First-principles data

| crystal | symmetry | case | method | band gap by G0W0 from HSE06 [eV] | least direct gap within one spin by G0W0 from HSE06 [eV] | splitting of the conduction edge between the spins by G0W0 from HSE06 [eV] | splitting of the valence edge between the spins by G0W0 from HSE06 [eV] |
|---|---|---|---|---|---|---|---|
| cobalt(I) chloride | P6<sub>3</sub>/mmc, no. 194 | start: HSE06 | G₀W₀@HSE06 | 1.69 | 1.69 | 0.00 | 0.00 |